First-principles data

Ba₂SrFe₂O₆ (space group I4/mmm) by r²SCAN+U => per-axis rms displacement of Ba atoms from equilibrium at 0 K 0.035 angstrom, per-axis rms displacement of Sr atoms from equilibrium at 0 K 0.038 angstrom, per-axis rms displacement of Fe atoms from equilibrium at 0 K 0.038 angstrom, per-axis rms displacement of O atoms from equilibrium at 0 K 0.059 angstrom
Al₂TiBr₈ (space group C2/c) by r²SCAN+U+rVV10 => per-axis rms displacement of Al atoms from equilibrium at 0 K 0.056 angstrom, per-axis rms displacement of Ti atoms from equilibrium at 0 K 0.053 angstrom, per-axis rms displacement of Br atoms from equilibrium at 0 K 0.055 angstrom
YCoB₂ (space group Pnma) by r²SCAN => per-axis rms displacement of Y atoms from equilibrium at 0 K 0.034 angstrom, per-axis rms displacement of Co atoms from equilibrium at 0 K 0.039 angstrom, per-axis rms displacement of B atoms from equilibrium at 0 K 0.056 angstrom
VO2 (space group Pbca) by r²SCAN+U => per-axis rms displacement of V atoms from equilibrium at 0 K 0.037 angstrom, per-axis rms displacement of O atoms from equilibrium at 0 K 0.054 angstrom
Sr2RhRuO6 (space group R-3) by r²SCAN => per-axis rms displacement of Sr atoms from equilibrium at 0 K 0.040 angstrom, per-axis rms displacement of Rh atoms from equilibrium at 0 K 0.029 angstrom, per-axis rms displacement of Ru atoms from equilibrium at 0 K 0.029 angstrom, per-axis rms displacement of O atoms from equilibrium at 0 K 0.060 angstrom
Ti2Rh6B (space group Fm-3m) by r²SCAN => per-axis rms displacement of Ti atoms from equilibrium at 0 K 0.044 angstrom, per-axis rms displacement of Rh atoms from equilibrium at 0 K 0.033 angstrom, per-axis rms displacement of B atoms from equilibrium at 0 K 0.053 angstrom
Sc₃PbC (space group Pm3̄m) by r²SCAN => per-axis rms displacement of Sc atoms from equilibrium at 0 K 0.044 angstrom, per-axis rms displacement of Pb atoms from equilibrium at 0 K 0.032 angstrom, per-axis rms displacement of C atoms from equilibrium at 0 K 0.055 angstrom
Ga2Se2S (space group I41md) by r²SCAN+rVV10 => per-axis rms displacement of Ga atoms from equilibrium at 0 K 0.046 angstrom, per-axis rms displacement of Se atoms from equilibrium at 0 K 0.045 angstrom, per-axis rms displacement of S atoms from equilibrium at 0 K 0.067 angstrom
WFe₂ (space group P6₃/mmc) by r²SCAN => per-axis rms displacement of W atoms from equilibrium at 0 K 0.029 angstrom, per-axis rms displacement of Fe atoms from equilibrium at 0 K 0.037 angstrom
Sc₂Se₃ (space group Immm) by r²SCAN => per-axis rms displacement of Sc atoms from equilibrium at 0 K 0.048 angstrom, per-axis rms displacement of Se atoms from equilibrium at 0 K 0.043 angstrom
SrCaF4 (space group R-3m) by r²SCAN => per-axis rms displacement of Sr atoms from equilibrium at 0 K 0.039 angstrom, per-axis rms displacement of Ca atoms from equilibrium at 0 K 0.048 angstrom, per-axis rms displacement of F atoms from equilibrium at 0 K 0.062 angstrom
ZnBeSi₂N₄ (space group I4̄) by r²SCAN => per-axis rms displacement of Zn atoms from equilibrium at 0 K 0.037 angstrom, per-axis rms displacement of Be atoms from equilibrium at 0 K 0.061 angstrom, per-axis rms displacement of Si atoms from equilibrium at 0 K 0.038 angstrom, per-axis rms displacement of N atoms from equilibrium at 0 K 0.047 angstrom
InBS₂ (space group R3̄m) by r²SCAN => per-axis rms displacement of In atoms from equilibrium at 0 K 0.058 angstrom, per-axis rms displacement of B atoms from equilibrium at 0 K 0.061 angstrom, per-axis rms displacement of S atoms from equilibrium at 0 K 0.054 angstrom
AgCuS (space group Cmcm) by r²SCAN => per-axis rms displacement of Ag atoms from equilibrium at 0 K 0.058 angstrom, per-axis rms displacement of Cu atoms from equilibrium at 0 K 0.054 angstrom, per-axis rms displacement of S atoms from equilibrium at 0 K 0.054 angstrom
ordered InSb₀.₂₅As₀.₇₅ (space group P4̄3m) by r²SCAN+rVV10 => per-axis rms displacement of In atoms from equilibrium at 0 K 0.043 angstrom, per-axis rms displacement of Sb atoms from equilibrium at 0 K 0.039 angstrom, per-axis rms displacement of As atoms from equilibrium at 0 K 0.043 angstrom
MgNiSi2O6 (space group C2/c) by r²SCAN+U => per-axis rms displacement of Mg atoms from equilibrium at 0 K 0.052 angstrom, per-axis rms displacement of Ni atoms from equilibrium at 0 K 0.038 angstrom, per-axis rms displacement of Si atoms from equilibrium at 0 K 0.039 angstrom, per-axis rms displacement of O atoms from equilibrium at 0 K 0.052 angstrom
CsSm₂Ag₃Te₅ (space group Cmcm) by r²SCAN+rVV10 => per-axis rms displacement of Cs atoms from equilibrium at 0 K 0.048 angstrom, per-axis rms displacement of Ag atoms from equilibrium at 0 K 0.051 angstrom, per-axis rms displacement of Sm atoms from equilibrium at 0 K 0.039 angstrom, per-axis rms displacement of Te atoms from equilibrium at 0 K 0.040 angstrom
SrThBr₆ (space group Pmma) by r²SCAN+rVV10 => per-axis rms displacement of Sr atoms from equilibrium at 0 K 0.047 angstrom, per-axis rms displacement of Th atoms from equilibrium at 0 K 0.035 angstrom, per-axis rms displacement of Br atoms from equilibrium at 0 K 0.048 angstrom
BaGa₂Ge₂O₈ (space group P2₁/c) by r²SCAN => per-axis rms displacement of Ba atoms from equilibrium at 0 K 0.039 angstrom, per-axis rms displacement of Ga atoms from equilibrium at 0 K 0.039 angstrom, per-axis rms displacement of Ge atoms from equilibrium at 0 K 0.037 angstrom, per-axis rms displacement of O atoms from equilibrium at 0 K 0.062 angstrom
BaCo(SO₄)₂ (space group P1̄) by r²SCAN+U => per-axis rms displacement of Ba atoms from equilibrium at 0 K 0.042 angstrom, per-axis rms displacement of Co atoms from equilibrium at 0 K 0.044 angstrom, per-axis rms displacement of S atoms from equilibrium at 0 K 0.043 angstrom, per-axis rms displacement of O atoms from equilibrium at 0 K 0.065 angstrom
rock-salt LuS by r²SCAN => per-axis rms displacement of Lu atoms from equilibrium at 0 K 0.035 angstrom, per-axis rms displacement of S atoms from equilibrium at 0 K 0.046 angstrom
CaInF₃ (space group R3m) by r²SCAN => per-axis rms displacement of Ca atoms from equilibrium at 0 K 0.049 angstrom, per-axis rms displacement of In atoms from equilibrium at 0 K 0.049 angstrom, per-axis rms displacement of F atoms from equilibrium at 0 K 0.073 angstrom
Li2CoGeS4 (space group Pc) by r²SCAN => per-axis rms displacement of Li atoms from equilibrium at 0 K 0.093 angstrom, per-axis rms displacement of Co atoms from equilibrium at 0 K 0.047 angstrom, per-axis rms displacement of Ge atoms from equilibrium at 0 K 0.042 angstrom, per-axis rms displacement of S atoms from equilibrium at 0 K 0.055 angstrom
NiPtS₄ (space group P2/m) by r²SCAN+rVV10 => per-axis rms displacement of Ni atoms from equilibrium at 0 K 0.039 angstrom, per-axis rms displacement of Pt atoms from equilibrium at 0 K 0.029 angstrom, per-axis rms displacement of S atoms from equilibrium at 0 K 0.047 angstrom
Cu₂Ge₃O₈ (space group C2/m) by r²SCAN => per-axis rms displacement of Cu atoms from equilibrium at 0 K 0.040 angstrom, per-axis rms displacement of Ge atoms from equilibrium at 0 K 0.034 angstrom, per-axis rms displacement of O atoms from equilibrium at 0 K 0.050 angstrom
Ba₂CuGe₂O₇ (space group P4̄2₁m) by r²SCAN => per-axis rms displacement of Ba atoms from equilibrium at 0 K 0.040 angstrom, per-axis rms displacement of Cu atoms from equilibrium at 0 K 0.046 angstrom, per-axis rms displacement of Ge atoms from equilibrium at 0 K 0.038 angstrom, per-axis rms displacement of O atoms from equilibrium at 0 K 0.065 angstrom
SrMn(PO4)2 (space group P-3) by r²SCAN+U => per-axis rms displacement of Sr atoms from equilibrium at 0 K 0.046 angstrom, per-axis rms displacement of Mn atoms from equilibrium at 0 K 0.035 angstrom, per-axis rms displacement of P atoms from equilibrium at 0 K 0.039 angstrom, per-axis rms displacement of O atoms from equilibrium at 0 K 0.058 angstrom
RbCuBr₃ (space group I4/mmm) by r²SCAN+rVV10 => per-axis rms displacement of Rb atoms from equilibrium at 0 K 0.060 angstrom, per-axis rms displacement of Cu atoms from equilibrium at 0 K 0.053 angstrom, per-axis rms displacement of Br atoms from equilibrium at 0 K 0.056 angstrom
Hg₂GeSe₄ (space group I4̄) by r²SCAN+rVV10 => per-axis rms displacement of Hg atoms from equilibrium at 0 K 0.045 angstrom, per-axis rms displacement of Ge atoms from equilibrium at 0 K 0.042 angstrom, per-axis rms displacement of Se atoms from equilibrium at 0 K 0.045 angstrom
double perovskite Ca₂AlNbO₆ by r²SCAN => per-axis rms displacement of Ca atoms from equilibrium at 0 K 0.048 angstrom, per-axis rms displacement of Al atoms from equilibrium at 0 K 0.042 angstrom, per-axis rms displacement of Nb atoms from equilibrium at 0 K 0.030 angstrom, per-axis rms displacement of O atoms from equilibrium at 0 K 0.055 angstrom
Na₂Ti₃Cl₈ (space group C2/m) by r²SCAN+U => per-axis rms displacement of Na atoms from equilibrium at 0 K 0.077 angstrom, per-axis rms displacement of Ti atoms from equilibrium at 0 K 0.051 angstrom, per-axis rms displacement of Cl atoms from equilibrium at 0 K 0.060 angstrom
rock-salt KCl (space group Fm-3m) by r²SCAN+rVV10 => per-axis rms displacement of K atoms from equilibrium at 0 K 0.065 angstrom, per-axis rms displacement of Cl atoms from equilibrium at 0 K 0.066 angstrom